Q: What does r²SCAN give for In₂PBi (R3m, rhombohedral)?
A: The unit cell volume (hexagonal axes, 24 atoms) is 761.6 Å³.

Q: What does LDA give for Ti2Ag (I4/mmm)?
A: The unit cell volume (6 atoms) is 95.80 Å³.